{"compound": "orthorhombic LaScO₃", "space_group": "Pnma, no. 62", "system": "Sc self-interstitial (Scᵢ)", "method": "r2SCAN with HSE06 band edges", "ε(2+/3+) − Ev [eV]": 4.27, "Ec − ε(2+/3+) [eV]": 1.58, "ε(+/2+) − Ev [eV]": 4.67, "Ec − ε(+/2+) [eV]": 1.17, "ε(0/+) − Ev [eV]": 4.97, "Ec − ε(0/+) [eV]": 0.88}